Calculated properties

ThP2 [Pnma] by r²SCAN => ΔH_f -1.24 eV/atom
cobalt blue (CoAl2O4) by r²SCAN => crystal density 4.43 g/cm3, E_compound − E_competing phases -12 meV per atom, E_coh per atom 6.04 eV/atom [experiment: density = 4.37 g/cm³ (cubic)]
Cr2VMoO8 [Imm2] by r2SCAN+U => crystal density 5.12 g/cm3, E_compound − E_competing phases 30 meV per atom
yttrium tantalate [I-4m2] by PBEsol (remark: doubtful: the cell is unstable against strain in DFT) => c11 348.3 GPa, c12 95.85 GPa, c13 124.1 GPa, c33 201.2 GPa, c44 -239.1 GPa